Calculated properties

Q: What does HSE12s give for ordered In0.5Ga0.5As (P3m1, No. 156)?
A: The unit cell volume is 101.9 Å³ and the number of atoms in the cell is 4.

Task: estimate the DFT (r2SCAN) result for wolframite-type ScTaO4.
Answer: unit cell volume 139.7 Å³ and number of atoms in the cell 12

Task: estimate the EAM (force field) result for Ni1 Ti1 (P-6m2, No. 187).
Answer: unit cell volume 28.99 Å³, number of formula units Z 1 and volume per atom 14.50 Å³

Q: What does PET-OMat-S (machine-learned potential) give for Ag1 Al3 Co1 Cu1 (I4/mmm, No. 139)?
A: The unit cell volume is 329.5 Å³ and the number of formula units Z is 4.

Task: estimate the LAK result for Bi2 O7 Ti2 (Fd-3m, No. 227).
Answer: unit cell volume 1131 Å³ and number of formula units Z 8

Task: estimate the DFT-PBE result for Cl1 I1 Na2 (P4/mmm, No. 123).
Answer: unit cell volume 117.5 Å³ and number of formula units Z 1

Task: estimate the DFT (r2SCAN) result for Al1 Ge1 Hf2 Si1 (Imm2, No. 44).
Answer: unit cell volume (10 atoms) 171.1 Å³

Task: estimate the r2SCAN+rVV10 result for Cd1 Ga1 Na1 O4 Zn1 (I-4, No. 82) (remark: doubtful: it relaxed to a cell whose proportions differ from the given one's by over 8%).
Answer: unit cell volume 208.3 Å³ and number of formula units Z 2

Q: What does DFT (r2SCAN) give for Ga1 I1 O6 Pb1 (P312, No. 149)?
A: The unit cell volume (Z = 1) is 125.1 Å³ and the volume per atom is 13.90 Å³.

Task: estimate the CHGNet 0.3.0+D3(BJ) (machine-learned potential) result for CdCl2-type NiCl2.
Answer: unit cell volume (hexagonal axes) 163.8 Å³, number of atoms in the cell 9 and volume per atom 18.20 Å³

Q: What does r2SCAN+rVV10 give for Br2 Fe2 S1 (C2/m, No. 12)?
A: The unit cell volume (Z = 2) is 208.2 Å³.

Task: estimate the DFT (r2SCAN) result for Lu4 N17 Na2 P1 Si8 (Cm, No. 8).
Answer: unit cell volume (64 atoms) 747.5 Å³

Q: What does r2SCAN+U give for Fe1 O1 (I4/mmm, No. 139)?
A: The unit cell volume is 41.52 Å³ and the number of atoms in the cell is 4.

Task: estimate the AM05 result for MgCd3Se4 (P-43m).
Answer: unit cell volume (8 atoms) 223.0 Å³

Q: What does DFT (r2SCAN) give for Au3 Na5 (I4/mcm, No. 140)?
A: The unit cell volume (Z = 4) is 737.6 Å³.

Task: estimate the DFT (r2SCAN) result for Ga1 H4 Na1 (I-42m, No. 121).
Answer: unit cell volume (Z = 2) 152.9 Å³ and volume per atom 12.74 Å³

Q: What does DFT (r2SCAN) give for Pd1 V3 (Fm-3m, No. 225)?
A: The unit cell volume is 223.7 Å³ and the number of formula units Z is 4.

Q: What does DFT-PBE give for gamma-Y2Si2O7?
A: The unit cell volume (22 atoms) is 290.3 Å³ and the volume per atom is 13.20 Å³.

Q: What does DFT-PBEsol give for In2 P1 Sn1 (P6_3/mmc, No. 194)?
A: The unit cell volume (Z = 2) is 191.5 Å³.

Task: estimate the PET-MAD-S 1.6 (machine-learned potential) result for Al1 Ga4 In1 Sb6 (P3m1, No. 156).
Answer: unit cell volume 360.0 Å³ and number of atoms in the cell 12

Task: estimate the PET-OMat-S (machine-learned potential) result for Al1 As1 Ga3 Sb3 (Pmm2, No. 25).
Answer: unit cell volume 226.6 Å³ and number of formula units Z 1

Q: What does PET-OMat-S (machine-learned potential) give for As2 Mo1 Nb1 (P-6m2, No. 187)?
A: The unit cell volume is 68.15 Å³ and the number of formula units Z is 1.

Task: estimate the r2SCAN+rVV10 result for Pb3 Sn1 (P6_3/m, No. 176).
Answer: unit cell volume (8 atoms) 236.3 Å³ and volume per atom 29.54 Å³

Task: estimate the DFT (r2SCAN) result for Ge1 Ni2 Pt1 (I4/mcm, No. 140).
Answer: unit cell volume (Z = 4) 201.0 Å³